Simulation summary

AgCu3O4 (space group #84) / r²SCAN / vib. entropy (50 K): 17.6 J/(mol K) / vib. entropy (100 K): 53.6 J/(mol K) / vib. entropy (200 K): 124.8 J/(mol K) / vib. entropy (298 K): 183.2 J/(mol K) / vib. entropy (600 K): 307.2 J/(mol K) / vib. entropy (1000 K): 404.8 J/(mol K)
Ba2Sr2As2O (space group #139) / r2SCAN+rVV10 / vib. entropy (50 K): 46.9 J/(mol K) / vib. entropy (100 K): 121.1 J/(mol K) / vib. entropy (200 K): 222.6 J/(mol K) / vib. entropy (298 K): 287.7 J/(mol K) / vib. entropy (600 K): 406.7 J/(mol K) / vib. entropy (1000 K): 494.9 J/(mol K)
K2ZnF4 (space group I4/mmm) / r²SCAN / vib. entropy (50 K): 17.5 J/(mol K) / vib. entropy (100 K): 65.8 J/(mol K) / vib. entropy (200 K): 150.5 J/(mol K) / vib. entropy (298 K): 211.4 J/(mol K) / vib. entropy (600 K): 327.6 J/(mol K) / vib. entropy (1000 K): 415.1 J/(mol K)
BaAgB9O15 (space group #161) / r²SCAN / vib. entropy (50 K): 47 J/(mol K) / vib. entropy (100 K): 122 J/(mol K) / vib. entropy (200 K): 255 J/(mol K) / vib. entropy (298 K): 372 J/(mol K) / vib. entropy (600 K): 668 J/(mol K) / vib. entropy (1000 K): 952 J/(mol K)
InGa3Sb4 (space group #215) / r2SCAN+rVV10 / vib. entropy (50 K): 51.2 J/(mol K) / vib. entropy (100 K): 127.2 J/(mol K) / vib. entropy (200 K): 240.8 J/(mol K) / vib. entropy (298 K): 315.2 J/(mol K) / vib. entropy (600 K): 451.2 J/(mol K) / vib. entropy (1000 K): 552.8 J/(mol K)
SrMn3(P2O7)2 (space group #14) / r2SCAN+U / vib. entropy (50 K): 24 J/(mol K) / vib. entropy (100 K): 99 J/(mol K) / vib. entropy (200 K): 255 J/(mol K) / vib. entropy (298 K): 387 J/(mol K) / vib. entropy (600 K): 684 J/(mol K) / vib. entropy (1000 K): 939 J/(mol K)
Sc11Ge10 (space group #139) / r²SCAN / vib. entropy (50 K): 50 J/(mol K) / vib. entropy (100 K): 206 J/(mol K) / vib. entropy (200 K): 479 J/(mol K) / vib. entropy (298 K): 670 J/(mol K) / vib. entropy (600 K): 1023 J/(mol K) / vib. entropy (1000 K): 1287 J/(mol K)
Na4HgAs2 (space group #166) / r2SCAN+rVV10 / vib. entropy (50 K): 46.2 J/(mol K) / vib. entropy (100 K): 116.9 J/(mol K) / vib. entropy (200 K): 219.1 J/(mol K) / vib. entropy (298 K): 284.9 J/(mol K) / vib. entropy (600 K): 403.9 J/(mol K) / vib. entropy (1000 K): 492.8 J/(mol K)